{"compound": "CoMnSc₂O₆", "space_group": "P2₁/c", "system": "at 300 K", "method": "r2SCAN+U", "Λ_median of heat-carrying phonons [nm]": 18, "thermal-conductivity-weighted median phonon group velocity [km/s]": 3.8, "median relaxation time τ of the heat carriers [ps]": 4.7}
{"compound": "TlPt₂Se₃", "space_group": "P3̄m1", "system": "at 600 K", "method": "DFT-r2SCAN", "Λ_median of heat-carrying phonons [nm]": 16, "thermal-conductivity-weighted median phonon group velocity [km/s]": 1.5, "median relaxation time τ of the heat carriers [ps]": 10}